DFT results

[r2SCAN+rVV10 shifted to the HSE06 gap] Cu(NO3)2 (P-1): refractive index at 589 nm (at 8° from c) = 1.55, refractive index at 589 nm (at 53° from b) = 1.97, refractive index at 589 nm (at 24° from a) = 2.09
[r2SCAN shifted to the HSE06 gap] Be2Ag2KF7 (#155): refractive index at 589 nm (across c) = 1.53, refractive index at 589 nm (along c) = 1.50
[r2SCAN shifted to the HSE06 gap] Zn6Ba3Si4TeO20 (#12): refractive index at 589 nm (along b) = 1.75, refractive index at 589 nm (at 16° from a) = 1.76, refractive index at 589 nm (at 33° from c) = 1.78
[r2SCAN shifted to the HSE06 gap] Y2TeO6 (#150): refractive index at 589 nm (across c) = 1.88, refractive index at 589 nm (along c) = 1.87